Rb₃Mn₂F₉ in C2
functional: r2SCAN+U
remark: the magnetic order is undecided
total spin moment per formula unit: 8.00 μB

ZrSiTe (zirconium silicon telluride) in P4/nmm
functional: r2SCAN+rVV10
magnetic moment: 0.00 μB/formula unit

GeS₂ (germanium(IV) sulfide) in F222
functional: r2SCAN
net magnetic moment: 0.00 μB per formula unit

Ti2TaWCo8 in P3m1
functional: PBE+rVV10L
remark: another spin order may be lower
net magnetic moment: 4.18 μB per formula unit

Zn₂TeSe in I-42d
functional: r2SCAN
magnetic moment: 0.00 μB per formula unit

Pa₃Si in I4/mmm
functional: r2SCAN
net magnetic moment: 0.00 μB per formula unit

Ba8Fe3N8 in C2/m
functional: r2SCAN
total magnetic moment per formula unit: 0.00 μB

LuYRh₄B₄ in F222
functional: r2SCAN
magnetic moment: 0.00 μB/formula unit

CrAu₅ in C2/m
functional: LAK
magnetic moment: 0.00 μB per formula unit

CaThSe₂ in R-3m
functional: r2SCAN
magnetic moment per formula unit: 0.00 μB

Pt₂CoIn in P4/mmm
functional: r2SCAN
remark: another spin order may be lower
magnetic moment: 2.18 μB per formula unit

Ti₃TaNb in C2/m
functional: r2SCAN
magnetic moment per formula unit: 0.00 μB

LaGdLu₂Co₄Si₄ in Imm2
functional: LDA+U
remark: another spin order may be lower
net moment per formula unit: 7.30 μB

Sr₁₆CuCr₇W₈O₄₈ in P-1
functional: r2SCAN+U
total magnetic moment: 9.00 μB/formula unit

Cs₂ZrF₆ (cesium hexafluorozirconate) in Pn-3m
functional: PBE
net magnetic moment: 0.00 μB per formula unit

Zn2Be2TeSe3 in Pc
functional: r2SCAN
magnetic moment: 0.00 μB per formula unit

Nb₂OTe₂ in C2/m
functional: r2SCAN+rVV10
remark: the magnetic order is undecided
total magnetization: 0.04 μB per formula unit

Nb6MoCo5 in Immm
functional: mTASK
remark: another spin order may be lower
total magnetization: 9.05 μB per formula unit

Nb₃Ag in P4/nmm
functional: r2SCAN
total magnetic moment: 0.00 μB per formula unit

brownmillerite Sr₂Fe₂O₅ in Pbcm
functional: SOGGA11
remark: other calculations of this phase find no net moment
total spin moment: 8.32 μB/formula unit

PtCo₃SiS₂ in R-3m
functional: PBEsol
remark: another spin order may be lower
magnetic moment: 2.54 μB/formula unit

Ba₇Mg₂Au₂ in Cmmm
functional: r2SCAN
magnetic moment: 0.17 μB per formula unit

LiNbO2 in R-3m
functional: r2SCAN
total spin moment: 0.00 μB per formula unit

NaVOH₃ in P-1
functional: HSE06
remark: not the ground state
magnetic moment per formula unit: 1.00 μB

Lu₂CS in R-3m
functional: HSE06
magnetic moment: 0.00 μB per formula unit

Cu₆As₂Se in P4/nmm
functional: r2SCAN
net magnetic moment: 0.00 μB/formula unit

NaLaTe₂ in R-3m
functional: r2SCAN
total magnetic moment per formula unit: 0.00 μB

Mn2Fe2Pt4Ni5 in Cm
functional: r2SCAN
remark: another spin order may be lower
total spin moment: 19.05 μB per formula unit

MnHgSeTe in P3m1
functional: PBEsol
remark: not the ground state
total magnetization: 4.92 μB per formula unit

CdI2-type cobalt bromide
functional: revPBE+D3
remark: D3 may have made this false; in its own antiferromagnetic order
magnetic moment per formula unit: 0.00 μB

Pb₂CoHgO₄ in P4/mmm
functional: WC
remark: another spin order may be lower
net moment per formula unit: 1.84 μB

Y2Ru2I in P63/mmc
functional: r2SCAN+rVV10
remark: the magnetic order is undecided
total magnetization: 1.22 μB per formula unit